Calculated properties

Crystal & Symmetry & Functional & Result \\
\hline
SnRhNiTi & I$\bar{4}$m2, #119 & r2SCAN & mean Bader effective charge Q$_{B}$ of Ti 1.41 e; mean Bader effective charge Q$_{B}$ of Ni -0.39 e; mean Bader effective charge Q$_{B}$ of Rh -1.17 e; mean Bader effective charge Q$_{B}$ of Sn 0.15 e \\
β-NiB$_{4}$O$_{7}$ & - & r²SCAN+U & mean Bader effective charge Q$_{B}$ of Ni 1.41 e; mean Bader effective charge Q$_{B}$ of B 2.44 e; mean Bader effective charge Q$_{B}$ of O -1.59 e \\
TaHf$_{4}$Sc$_{3}$N$_{8}$ & R$\bar{3}$m, #166 & r2SCAN & mean Bader effective charge Q$_{B}$ of Sc 1.76 e; mean Bader effective charge Q$_{B}$ of Hf 2.12 e; mean Bader effective charge Q$_{B}$ of Ta 1.92 e; mean Bader effective charge Q$_{B}$ of N -1.96 e \\
Nb$_{2}$CoO$_{6}$ & C2/m, #12 & r²SCAN+U & mean Bader effective charge Q$_{B}$ of Co 1.48 e; mean Bader effective charge Q$_{B}$ of Nb 2.82 e; mean Bader effective charge Q$_{B}$ of O -1.19 e \\
Ga$_{5}$AgSc$_{6}$ & Cmmm, #65 & r2SCAN & mean Bader effective charge Q$_{B}$ of Sc 1.42 e; mean Bader effective charge Q$_{B}$ of Ag -1.26 e; mean Bader effective charge Q$_{B}$ of Ga -1.45 e \\
LaGe5 & Immm & r2SCAN & mean Bader effective charge Q$_{B}$ of La 1.47 e; mean Bader effective charge Q$_{B}$ of Ge -0.29 e \\
CrMnCa$_{2}$N$_{4}$ & Pmmn, #59 & r2SCAN & mean Bader effective charge Q$_{B}$ of Ca 1.50 e; mean Bader effective charge Q$_{B}$ of Mn 1.28 e; mean Bader effective charge Q$_{B}$ of Cr 1.74 e; mean Bader effective charge Q$_{B}$ of N -1.50 e \\
Sc$_{4}$ON & Imma, #74 & r2SCAN & mean Bader effective charge Q$_{B}$ of O -1.61 e; mean Bader effective charge Q$_{B}$ of N -2.15 e \\
NiNp3O10 & P-1 & r²SCAN+U & mean Bader effective charge Q$_{B}$ of Ni 1.45 e; mean Bader effective charge Q$_{B}$ of Np 2.89 e; mean Bader effective charge Q$_{B}$ of O -1.01 e \\
Y$_{4}$SbAsS$_{2}$ & P2/m, #10 & r2SCAN & mean Bader effective charge Q$_{B}$ of Y 1.76 e; mean Bader effective charge Q$_{B}$ of Sb -1.79 e; mean Bader effective charge Q$_{B}$ of As -1.95 e; mean Bader effective charge Q$_{B}$ of S -1.65 e \\
Ni$_{8}$Si$_{2}$B & C2/m, #12 & r2SCAN & mean Bader effective charge Q$_{B}$ of Ni -0.11 e; mean Bader effective charge Q$_{B}$ of Si 0.55 e; mean Bader effective charge Q$_{B}$ of B -0.20 e \\
AuScAs$_{2}$ & P4/nmm, #129 & r2SCAN & mean Bader effective charge Q$_{B}$ of Sc 1.64 e; mean Bader effective charge Q$_{B}$ of Au -0.26 e; mean Bader effective charge Q$_{B}$ of As -0.69 e \\